First-principles data

Crystal  Functional  Work of separation [J/m²]  Shortest distance across [Å]  Interface dipole [eV]
tetragonal Cu2CdSiTe4(001)/trigonal Te(10-10) interface  r2SCAN+rVV10  0.40  2.54  0.24